r²SCAN gives Sc6As3Se2S (C2/m) a formation enthalpy of -1.79 eV/atom.

r²SCAN gives Sc2As (Ccce) a ρ of 4.37 g/cc, an E_compound − E_competing phases of 124 meV per atom, a cohesive energy of the solid of 4.62 eV/atom and a density of states at the Fermi level of 0.62 per eV per atom.

r²SCAN gives monoclinic Sc6Sb3As2Se (C2/m, #12) an imaginary dielectric function ε2 (interband only) at 0.5 eV of 2.3, an imaginary dielectric function ε2 (interband only) at 0.75 eV of 6.6, an imaginary dielectric function ε2 (interband only) at 1 eV of 10, an imaginary dielectric function ε2 (interband only) at 1.25 eV of 11, an imaginary dielectric function ε2 (interband only) at 1.5 eV of 12 and an imaginary dielectric function ε2 (interband only) at 2 eV of 12.

r2SCAN+rVV10 with HSE06 band edges gives antisite tin on the sodium sublattice (SnNa) in orthorhombic SnNa2K3P3 (Cmce, #64) (Wyckoff 8d, x = 0.24, y = 0, z = 0) a number of singly occupied orbitals in the +3 charge state of 0.00, a number of singly occupied orbitals in the +2 charge state of 1, a number of singly occupied orbitals in the +1 charge state of 0.00 and a number of singly occupied orbitals in the 0 charge state of 1.

r2SCAN + spin-orbit coupling gives monoclinic CuYCaTe3 (P21/m, #11) (remark: The undoped crystal's own electrons and holes change the coefficient by 10 μV/K or more up to 10¹⁸ per cm³ at 600 K and up to 10¹⁹ at 900 K, and the second set's often at heavier doping and lower temperature too. Those values, of which some even have their sign reversed, hang on the gap, and on giving electrons and holes the same relaxation time. r2SCAN usually makes a gap too narrow. HSE06 gives these bands a gap of 0.92 eV) an intrinsic carrier concentration at 300 K of 9.2e+14 cm⁻³, an intrinsic carrier concentration at 600 K of 4e+17 cm⁻³ and an intrinsic carrier concentration at 900 K of 3.9e+18 cm⁻³.

HSEsol gives trigonal FeNaCs2H6 (P-3m1, #164) a largest local spin magnetic moment μ_spin of 1.101 Bohr magnetons.

HSE06 + spin-orbit coupling gives electrons in CH3CsN2O (P212121) a S at carrier concentration 1e+18 cm⁻³ and T = 300 K of -462 μV K⁻¹, a S at carrier concentration 1e+19 cm⁻³ and T = 300 K of -268 μV K⁻¹ and a S at carrier concentration 1e+20 cm⁻³ and T = 300 K of -104 μV K⁻¹.

r²SCAN predicts that K2Sr2NpO6 (C2/m) has an effective mass of electrons along the crystallographic a axis of 17 m_0 and an electron effective mass me* along the b direction of 32 m_0.

rMS-RPBEl gives tetragonal NiTi3 (P4/mmm, #123) a density of states within about 0.2 eV of the Fermi energy of 1.163 states/eV per atom and a Fermi velocity averaged over the Fermi surface of 2.245 10⁵ m/s.

HSE06 gives a sodium substitutional on tantalum (NaTa) in B-Ta2O5 a trap level Et − Ev (1-/0) of 1.81 eV and a trap depth Ec − Et (1-/0) of 2.89 eV.

HSE06 + spin-orbit coupling predicts that mobile electrons in orthorhombic Ti3O3N2 (Cmcm, #63) has a S at carrier concentration 1e+18 cm⁻³ and T = 600 K of -670 μV K⁻¹, a S at carrier concentration 1e+19 cm⁻³ and T = 600 K of -472 μV K⁻¹, a S at carrier concentration 1e+20 cm⁻³ and T = 600 K of -279 μV K⁻¹ and a S at carrier concentration 1e+21 cm⁻³ and T = 600 K of -114 μV K⁻¹.

r²SCAN predicts that La2Y5Ac4ScO18 (P21/c) has a G of 67 GPa and a Young's modulus of 175 GPa.

G0W0 from r2SCAN (with r2SCAN's spin-orbit coupling added) predicts that ordered Hf0.5Zr0.5O2 (P-4m2, #115) has a calculated G0W0+SOC direct band gap of 6.48 eV and a calculated ΔEg (direct minus fundamental, SOC-corrected G0W0) of 0.08 eV.

Experimentally, PtSb2 (Pa-3) has a smallest direct gap of 0.4 eV. HSE06, corrected for spin-orbit coupling gives geversite (PtSb2) a calculated direct band gap of 0.38 eV.

r²SCAN gives Si2(CN2)N2 (Aea2) an electron polaron coupling constant α of 1.97, a conduction-band polaron binding energy of 211 meV, a polaron-renormalized electron effective mass of 1.8 m_0 and an average LO phonon energy of 106 meV.

HSE06 + spin-orbit coupling gives mobile electrons in orthorhombic ordered Ba0.2Sr0.8S (Immm, #71) a S at carrier concentration 1e+18 cm⁻³ and T = 900 K of -637 μV K⁻¹, a S at carrier concentration 1e+19 cm⁻³ and T = 900 K of -439 μV K⁻¹, a S at carrier concentration 1e+20 cm⁻³ and T = 900 K of -246 μV K⁻¹ and a S at carrier concentration 1e+21 cm⁻³ and T = 900 K of -89 μV K⁻¹.

PBEsol predicts that cubic WNb3 (Pm-3n, #223) has a density of states within about 0.2 eV of the Fermi energy of 1.211 states/eV per atom.

r²SCAN predicts that a (11-20) slab of rhombohedral Al13Fe3 (R3c, #161) (terminated by half a layer of Al over 2 Al) has an average surface stress (fxx + fyy)/2 (positive in tension) of 3.1 N/m.

r2SCAN+rVV10 with HSE06 band edges predicts that the cubic YN(100)/tetragonal AgAlSe2(110) heterojunction has a valence-band edge of the film above that of the substrate of 0.266 eV and a conduction-band edge of the film above that of the substrate of -0.981 eV.

r²SCAN gives orthorhombic AlCuPtPd (Pmmm, #47) a real part of the dielectric function at 633 nm of -5.6 and an imaginary part of the dielectric function at 633 nm of 22.

r²SCAN gives rhombohedral Ca3LiSbO6 (R-3c, #167) an abs(CQ) for Ca of 1.33 MHz, a highest Ca NQR frequency of 0.269 MHz, an EFG Vzz (Sb) of -0.135 ×10²¹ V/m², an electric field gradient asymmetry η at the antimony nucleus of 0.00, an abs(CQ) for Sb of 1.78 MHz and a highest Sb NQR frequency of 0.533 MHz.

PET-OMAD-S (machine-learned potential) gives L12 AgCu3 (Pm-3m) (on the lattice of PdCu3) a lowest q = 0 optical phonon frequency ν_opt (minus sign if imaginary) of 142.2 cm⁻¹.

HSE06 predicts that tetragonal MnPtNi2 (P4/mmm, #123) has a magnetic moment of 1.54 Bohr magnetons per atom.

r2SCAN+rVV10 gives Ac4SiS3 (I4/mmm) a free-carrier plasma energy without interband screening of 3.91 eV, a minimum unscreened plasma energy over polarizations of 3.57 eV, a lowest plasmon frequency of 12.29 eV, an opaque-surface solar absorptance α_sol of 59 %, a visible light transmission (VLT) through a 10 nm film of 62 % and a hyperbolic window width of 0.00 eV.

r2SCAN+U predicts that trigonal WRb3Cl2F6 (P-3m1, #164) has a magnetic moment of 0.00 Bohr magnetons per atom.

HSE06+BSE predicts that NaYSSe (R3m) has a lowest direct exciton binding energy of 0.523 eV, an energy of the first bright exciton of 3.249 eV and a n_BSE(589 nm) of 2.627.

r2SCAN+U+rVV10 predicts that triclinic VGaTl2Cl6 (P-1, #2) has a formation enthalpy of -1.21 eV/atom.

r2SCAN+rVV10 predicts that monoclinic Ba6SeS3Br2 (C2/m, #12) has a second-order elastic constant C11 of 68.8 GPa, a second-order elastic constant C12 of 21.8 GPa, a second-order elastic constant C13 of 32.5 GPa, a second-order elastic constant C22 of 69.0 GPa, a second-order elastic constant C23 of 32.5 GPa and a second-order elastic constant C33 of 57.3 GPa.

PBEsol gives neutral antisite magnesium on the indium sublattice (MgIn) in orthorhombic InMg5 (Cmmm, #65) (simulation box of 36 atoms) a density of states within about 0.4 eV of the Fermi energy of 0.453 states/eV per atom.

r2SCAN+U+rVV10 gives RbCuCoCl4 (P21/m) a magnetic moment of 0.00 Bohr magnetons per atom.

r²SCAN predicts that Sc-for-Ni substitution at the NiSi/Si interface, NiSi(010) ∥ Si(001) (sheet concentration of 1.69×10¹⁴ atoms/cm²) (remark: another sort of site lies lower; a lone dopant may differ; an idealized interface; this method failed its lab check) has an interstitial site energy in the bulk-like region of Si, referenced to the main interfacial site of 2.64 eV, an energy for Ni-site substitution in the second NiSi atomic layer with respect to the main interfacial site of 0.00 eV, a site energy for Ni-site substitution in the third atomic plane of NiSi (referenced to the main interfacial site) of 0.24 eV, a site energy for Si-site substitution in the third atomic plane of NiSi (referenced to the main interfacial site) of -0.40 eV, an energy for Ni-site substitution in the NiSi interior with respect to the main interfacial site of 1.77 eV and an energy for Si-site substitution in the NiSi interior with respect to the main interfacial site of 0.47 eV.

r²SCAN gives trigonal ordered PtS0.75Se0.25Te (P3m1, #156) a calculated energy gap of 0.00 eV.